Calculated properties

As measured, WS2 (C7, P63/mmc) has a formation enthalpy of -259.4 kJ/mol (298.15 K). Within r2SCAN+rVV10, WS2 (P-6m2, hexagonal) is found to have an E_form of -0.91 eV per atom.
Sc2HfRu3 (P4/mmm) was studied in r2SCAN meta-GGA, where its Fermi-level density of states g(EF) in the presence of SOC equals 0.54 per eV per atom and its cohesive energy including spin-orbit coupling equals 6.09 eV per atom.
Within r2SCAN and r2SCAN+rVV10, LiC5H3O4N2·H2O (P1, triclinic) (remark: signs depend on the cell's orientation) is found to have a Pockels coefficient r22 of 1.11 pm/V, a Pockels coefficient r13 of -1.10 pm/V, a Pockels coefficient r31 of 1.03 pm/V, a Pockels coefficient r33 of -0.62 pm/V, a Pockels coefficient r23 of -0.51 pm/V and a Pockels coefficient r21 of 0.50 pm/V.
DyRh3C (Pm-3m, cubic) was studied in r2SCAN meta-GGA, where its L* value equals 79, its CIE 1976 a* coordinate equals -6, its b* value equals 0.00 and its chroma in the CIE L*a*b* colour space equals 6.
Within r2SCAN meta-GGA, Y3Cu3Ga8 (C2/m, monoclinic) is found to have a L* value of 81, a CIE 1976 a* coordinate of -1, a b* value of 2 and a chroma in the CIE L*a*b* colour space of 2.
Within r2SCAN meta-GGA, KFeRhSe3 (P-1, triclinic) is found to have a per-atom electron population of the occupied Se(4p) states of 4.6 and a centre of gravity of the occupied Se 4p states with respect to the top of the valence band of -3.60 eV.
Within r2SCAN meta-GGA, CsRbSeO3 (P-3m1, trigonal) is found to have a mean Bader basin volume V_Bader of Cs of 35.9 Å³, a mean Bader basin volume V_Bader of Rb of 25.8 Å³, a mean Bader basin volume V_Bader of Se of 20.5 Å³ and a mean Bader basin volume V_Bader of O of 18.1 Å³.
Within r2SCAN meta-GGA, Ag3Zn2F7 (I4/mmm) is found to have an electron effective mass for density of states calculations of 0.44 m0, an effective density of states in the conduction band at 300 K of 7.3e+18 cm^-3, an energy separation to the next conduction band of 1.89 eV, a hole effective mass mp* of 7.8 m0, a valence-band density-of-states effective mass of 13 m0 and an effective valence band density of states (300 K) of 1.2e+21 cm^-3.
LiCrTiO4 (P4322, tetragonal) (double counting: following, bands: r2scan, kelvin: 600, wavelength: 633) was studied in r2SCAN+DMFT at 600 K with no U on the anions, paramagnetic, at long wavelengths, where its DMFT refractive index n in the long-wavelength limit equals 2.131.
Within r2SCAN with HSE06 band edges, a Si-for-vanadium substitution in sulvanite-type Cu3VSe4 (remark: further charges may be stable) is found to have a (0/1-) level relative to the valence band maximum of 0.32 eV and a (0/1-) level's depth below the conduction band minimum of 1.41 eV.
TiIrAl3 (P3m1, trigonal) was studied in r2SCAN+rVV10+SOC, where its electronic density of states near the Fermi level (within about 0.2 eV) equals 0.527 states/eV per atom.
Within r2SCAN+rVV10, Rb(NH3)2Se (C2/c) is found to have a volume-normalized absorption cross section of a small nanosphere in water (400–700 nm) of 4.5 μm²/μm³ and a volume-normalized absorption cross section of a small nanosphere in water (700–1350 nm) of 18 μm²/μm³.
Within r2SCAN meta-GGA, SrPt3Ga4 (P4/mmm, tetragonal) is found to have a shear modulus of 23.9 GPa, a Young's modulus of 66.9 GPa, a lateral contraction ratio ν of 0.40, a mass density of 10.3 g/cc, a modulus of hydrostatic compression of 109 GPa and a Ranganathan–Ostoja-Starzewski anisotropy index of 0.68.
Within r2SCAN meta-GGA, CmPN3 (P21) is found to have a ⟨V_Bader⟩(Cm) of 17.8 Å³, a mean Bader basin volume V_Bader of P of 3.6 Å³ and a mean Bader basin volume V_Bader of N of 14.9 Å³.
In experiments on unstrained SiC (phase not stated), the hole mass is 1 m_e. SiC (P3m1, trigonal) (+2% biaxial strain in the (11-20) plane) was studied in GFN1-xTB (tight binding), where its mh* (harmonic average over directions) equals 0.926 m0, its E(ε) − E(0) equals 12.62 meV atom⁻¹ and its mean biaxial stress (tension positive) equals 8.717 GPa.
Within r2SCAN+rVV10 with HSE06 band edges, the rhombohedral CaSnF6(01-12)/α-BiTaO4(010) heterojunction is found to have a ΔEv (film relative to the substrate) of -5.70 eV and a ΔEc (film relative to the substrate) of -1.94 eV.
Ba3CaPt (P41, tetragonal) was studied in r2SCAN meta-GGA, where its ρλ along the worst axis equals 87.8 ×10⁻¹⁶ Ω m².
Within r2SCAN + spin-orbit coupling, SrMg3SnN4 (I41/a) is found to have a valence-band spin-splitting energy of 0.00 meV, a valence-band spin-splitting coefficient α of 0.00 eV Å, a conduction band spin-splitting energy of 0.00 meV and a conduction band spin splitting parameter αc of 0.00 eV Å.
Within r2SCAN meta-GGA, Ca2YSbO6 (Pc) is found to have a first moment of the normalized calcium partial phonon density of states of 233 cm^-1, a first moment of the normalized yttrium partial phonon density of states of 176 cm^-1, a first moment of the normalized antimony partial phonon density of states of 244 cm^-1 and a first moment of the normalized oxygen partial phonon density of states of 417 cm^-1.
Ba2SrO3 (Fddd, orthorhombic) was studied in r2SCAN meta-GGA, where its highest phonon frequency ω_max equals 437 cm^-1, its frequency of the highest longitudinal optical (LO) mode at the Γ point equals 437 cm^-1, its mean phonon frequency equals 179 cm^-1, its Debye temp. (from avg. phonon frequency) equals 343 K, its maximum phonon gap equals 0 cm^-1 and its zero-point vibrational energy equals 33.2 meV atom⁻¹.
PdCu2Sn2 (P-6m2) was studied in DFT-LDA, where its lowest optical-branch frequency at the BZ center (negative for an imaginary mode) equals 43.44 cm^-1.
Within r2SCAN+rVV10, the N-ended TaN(10−12) (tungsten carbide type)–CuZn(110) interface is found to have an ideal work of separation (W_sep) of 1.74 J/m^2, an interfacial work of adhesion (bounded above by 2γ of the metal) of 1.74 J/m^2, an equilibrium contact angle of 86 ° and a vertical distance across the interface of 1.49 Å.
In2AlGaTe4 (Cm, monoclinic) was studied in GAM (remark: doubtful: it relaxed to a cell whose proportions differ from the given one's by over 8%), where its effective mass of electrons equals 0.35 m0.
the hexagonal InGaO3(0001)/cubic BAs(111)B heterojunction was studied in r2SCAN+rVV10 with HSE06 band edges, where its ΔEv (film relative to the substrate) equals -3.77 eV and its ΔEc (film relative to the substrate) equals -2.22 eV.
the (2 0 -1) Ba3AgPb3 surface (C2/m, monoclinic) was studied in r2SCAN meta-GGA, where its electron work function equals 2.36 eV.
V(C4O4)(OH)·3H2O (P-1, triclinic) was studied in r2SCAN+U+rVV10, where its hole mass 10° off [10−1] equals 2.4 m0, its hole mass 12° off [111] equals 7.3 m0 and its hole mass 18° off [1−10] equals 35 m0.
A (001) film of Rh3Ni4 (about 12 Å thick ({100} on the underlying cubic axes), with Co for the outermost Rh) was studied in PBEsol+SOC, where its electron work function equals 4.69 eV.
Y4SiTeSe2 (P2/m, monoclinic) was studied in r2SCAN+rVV10, where its absorptive part ε2 of the interband dielectric function averaged from 800 to 2500 nm equals 6.6.
rhombohedral CsPbF3 was studied in r2SCAN meta-GGA, where its εs equals 13.6.
Within r2SCAN meta-GGA, BaNi2Rh (Pmmn, orthorhombic) is found to have a size of the Ni NMR quadrupolar coupling CQ of 14.8 MHz, a max. NQR freq. (Ni) of 7.86 MHz, a rhodium electric field gradient (Vzz) of 5.56 ×10²¹ V/m² and a Rh-site field-gradient asymmetry parameter of 0.61.
Y6SnGe2Te3 (C2/m, monoclinic) was studied in r2SCAN+rVV10, where its per-atom electron population of the occupied Ge(4s) states equals 1.4, its mean energy of the filled germanium 4s states measured from the Fermi level equals -7.87 eV, its per-atom electron population of the occupied Ge(4p) states equals 3.3, its mean energy of the filled germanium 4p states measured from the Fermi level equals -1.43 eV, its per-atom electron population of the occupied Te(5s) states equals 1.7 and its mean energy of the filled tellurium 5s states measured from the Fermi level equals -11.86 eV.
Within DFT-LDA, CdAlPS (R3m) is found to have a volume of 21.6 Å^3/atom.